Simulation summary

| formula | space group | case | method | remark | result |
|---|---|---|---|---|---|
| monoclinic thallium iridium oxide (Tl4IrO4) | C2/m, #12 | - | DFT-PBEsol | - | lowest Γ-point phonon frequency excluding acoustic modes (imaginary reported as negative) 43.36 cm-1 |
| IrPt2Zn | P4/mmm | - | HSE12s | - | lowest Γ-point phonon frequency excluding acoustic modes (imaginary reported as negative) 107.8 cm-1 |
| Sr3Ca3SiS8 | R-3m | - | DFT-PBEsol | - | lowest Γ-point phonon frequency excluding acoustic modes (imaginary reported as negative) 72.02 cm-1 |
| rhombohedral indium chromium oxide (InCrO2) | R-3m, #166 | - | DFT-PBEsol | - | lowest Γ-point phonon frequency excluding acoustic modes (imaginary reported as negative) 58.86 cm-1 |
| GeS2 | I41/amd | - | DFT-PBEsol | - | lowest Γ-point phonon frequency excluding acoustic modes (imaginary reported as negative) -191.1 cm-1 |
| CsInSe2 | I-4m2 | - | MACE-MPA-0 (machine-learned potential) | - | lowest Γ-point phonon frequency excluding acoustic modes (imaginary reported as negative) 47.16 cm-1 |
| Tl2H2I3Br | Fmm2 | +0.5% biaxial strain in the (001) plane | DFT-PBEsol | - | lowest Γ-point phonon frequency excluding acoustic modes (imaginary reported as negative) 19.45 cm-1 |
| wolframite-type InVO4 | - | - | DFT-PBEsol | - | lowest Γ-point phonon frequency excluding acoustic modes (imaginary reported as negative) 87.94 cm-1; orientation-averaged phonon thermal conductivity at 300 K 4.467 W/m-K; average lattice thermal conductivity of the isotopically pure crystal at 300 K 4.469 W/m-K |
| MgGeP2 | I-42d | - | HISS+SOC | - | lowest Γ-point phonon frequency excluding acoustic modes (imaginary reported as negative) 123.3 cm-1 |
| orthorhombic AuCOBr | Pmmn, #59 | - | PET-OMAD-S+D3(BJ) (machine-learned potential) | doubtful: it relaxed to a cell whose proportions differ from the given one's by over 8% | lowest Γ-point phonon frequency excluding acoustic modes (imaginary reported as negative) 26.31 cm-1 |
| trigonal potassium tantalum bismuth oxide (K3Ta2BiO9) | P-3m1, #164 | - | DFT-r2SCAN | - | lowest Γ-point phonon frequency excluding acoustic modes (imaginary reported as negative) 135.4 cm-1; one-third of the trace of the high-frequency dielectric tensor 4.955; static refractive index n(0) averaged over directions 2.226; optical anisotropy Δn (n_e − n_o) -0.007 |
| cubic Pd-Ag compound Pd3Ag | Pm-3m, #221 | - | DFT-PBEsol | - | lowest Γ-point phonon frequency excluding acoustic modes (imaginary reported as negative) 146.6 cm-1; λ 0.238; electron mean free path λ (300 K) 19.22 nm |
| NbAu2 | P6/mmm | - | PET-OMAD-S (machine-learned potential) | - | lowest Γ-point phonon frequency excluding acoustic modes (imaginary reported as negative) 49.48 cm-1 |
| rutile SnO2 | P42/mnm | +1.2% shear strain between [001] and [110] | rigid-ion Morse (force field) | - | lowest Γ-point phonon frequency excluding acoustic modes (imaginary reported as negative) 171.6 cm-1 |
| trigonal Cd-Ga compound Cd3Ga2 | P-3m1, #164 | - | PET-OMat-S (machine-learned potential) | - | lowest Γ-point phonon frequency excluding acoustic modes (imaginary reported as negative) 45.76 cm-1 |
| Na3HF2 | P-3m1 | - | DFT-HSE06 | - | lowest Γ-point phonon frequency excluding acoustic modes (imaginary reported as negative) 114.9 cm-1 |
| TiPtCu4 | F-43m | - | DFT-PBEsol | - | lowest Γ-point phonon frequency excluding acoustic modes (imaginary reported as negative) 78.54 cm-1; λ 0.132; electron mean free path λ (300 K) 13.03 nm |
| tetragonal Mo-Cu compound MoCu8 | I4/mmm, #139 | - | PET-MAD-S 1.6 (machine-learned potential) | - | lowest Γ-point phonon frequency excluding acoustic modes (imaginary reported as negative) -70.34 cm-1 |
| monoclinic Sn2Ge3S2Te3 | Cm, #8 | uniaxial strain ε = +1% along [100] | DFT-HSE06 | - | lowest Γ-point phonon frequency excluding acoustic modes (imaginary reported as negative) 36.66 cm-1 |
| tetragonal indium oxide (InO) | I4/mmm, #139 | - | PET-OMAD-S (machine-learned potential) | - | lowest Γ-point phonon frequency excluding acoustic modes (imaginary reported as negative) 128.8 cm-1 |
| rhombohedral InGeTe2 | R-3m, #166 | - | DFT-r2SCAN | - | lowest Γ-point phonon frequency excluding acoustic modes (imaginary reported as negative) 40.86 cm-1 |
| OsRuSb4 | P2/m | - | DFT-PBEsol | - | lowest Γ-point phonon frequency excluding acoustic modes (imaginary reported as negative) 91.19 cm-1 |
| CsCl-type CuZr | - | uniaxial strain ε = +1.5% along [111] | DFT-PBEsol | - | lowest Γ-point phonon frequency excluding acoustic modes (imaginary reported as negative) 148.9 cm-1 |
| trigonal cesium potassium cadmium arsenide (CsKCd2As2) | P-3m1, #164 | - | DFT-PBEsol | - | lowest Γ-point phonon frequency excluding acoustic modes (imaginary reported as negative) 38.88 cm-1 |
| orthorhombic BeZn4SeTe4 | Imm2, #44 | - | DFT-PBEsol | - | lowest Γ-point phonon frequency excluding acoustic modes (imaginary reported as negative) 45.37 cm-1; one-third of the trace of the high-frequency dielectric tensor 8.504; static refractive index n(0) averaged over directions 2.916 |
| FeO4 | I-42m | at 6 GPa | DFT (LDA) | - | lowest Γ-point phonon frequency excluding acoustic modes (imaginary reported as negative) 122.1 cm-1 |
| tetragonal Mn-Fe-Pd compound MnFe2Pd3 | P4/mmm, #123 | fixed MnFe2Co3 cell | DFT-r2SCAN | - | lowest Γ-point phonon frequency excluding acoustic modes (imaginary reported as negative) 92.14 cm-1 |
| monoclinic Hg2Zn2STe2Se | Pm, #6 | - | PET-OMAD-S (machine-learned potential) | - | lowest Γ-point phonon frequency excluding acoustic modes (imaginary reported as negative) 15.57 cm-1 |
| monoclinic CsRbLi2HfSe4 | P2, #3 | - | PET-OMAD-S+D3(BJ) (machine-learned potential) | - | lowest Γ-point phonon frequency excluding acoustic modes (imaginary reported as negative) 39.19 cm-1 |
| cubic sodium niobium fluoride (NaNbF6) | Fm-3m, #225 | - | DFT-HSE06 | - | lowest Γ-point phonon frequency excluding acoustic modes (imaginary reported as negative) 16.65 cm-1 |
| rhombohedral Sn2Cd3SSe4 | R3m, #160 | fixed Sn2Ge3SSe4 cell | DFT-PBEsol | - | lowest Γ-point phonon frequency excluding acoustic modes (imaginary reported as negative) 41.36 cm-1 |
| monoclinic In-Sn-Bi compound In2SnBi2 | C2/m, #12 | +1% isotropic strain within the (100) plane | DFT-r2SCAN | - | lowest Γ-point phonon frequency excluding acoustic modes (imaginary reported as negative) 10.99 cm-1 |